DFT results

| Formula | Space group | Method | Formation energy per atom [eV per atom] |
|---|---|---|---|
| CuYCaSe$_{2}$S | Cmcm | DFT (r2SCAN) | -1.79 |